With r²SCAN, we obtain for AlPd3Mg2 (space group #164) an elastic constant (C11) of 202 GPa, an elastic constant (C12) of 98.0 GPa, an elastic constant (C13) of 77.1 GPa, an elastic constant (C33) of 212 GPa, an elastic constant (C44) of 35.7 GPa and an elastic constant (C14) of -25.5 GPa.
Calculations on MoCu2PbO6 (space group #61) with r2SCAN+U yield a largest atomic moment of 0.65 μB, a magnetisation of 0.00 T and a lead of parallel spins over the best other order of -4 meV per magnetic atom.
With GGA-PBEsol, we obtain for RhNaK2F6 (space group #225) a lowest optical phonon at the zone centre (negative if imaginary) of -59.95 cm⁻¹.
Calculations on La5CO4 (space group #71) with r2SCAN, with independent particles yield a film's extinction coefficient k at 193 nm of 0.87, a film's refractive index n at 193 nm of 2.27 and a thickness for an optical density of 3 at 193 nm of 120 nm.
With r²SCAN, we obtain for the (112) facet of Ru2CaGeC (space group #63) (outermost layer Ru, subsurface Ge) a work function of 4.04 eV.
With HSE, we obtain for Cu2Tl3Cl4F2 (space group #139) a sizes of the largest moments within atomic spheres (Cu) of 0.32 μB.
With r²SCAN, we obtain for SnPdU (space group #194) a mean Bader charge (U) of 1.04 e, a mean Bader charge (Pd) of -0.86 e and a mean Bader charge (Sn) of -0.18 e.
With r²SCAN, we obtain for NiPdGe (space group #129) (-1% [001] uniaxial strain) a volume of 13.5 Å³/atom.